{"formula": "hexagonal Tl3Ga9O2S13", "sg": "P-6, #174", "xc": "r2SCAN meta-GGA", "largest Pockels coefficient [pm/V]": 3.31, "largest n3r [pm/V]": 42.3, "largest n3r over the permittivity along the field [pm/V]": 1.96}
{"formula": "sulvanite-type Cu3TaTe4", "xc": "r2SCAN and r2SCAN+rVV10", "largest Pockels coefficient [pm/V]": 1.22, "largest n3r [pm/V]": 32.0, "largest n3r over the permittivity along the field [pm/V]": 3.50, "refractive index": 2.974}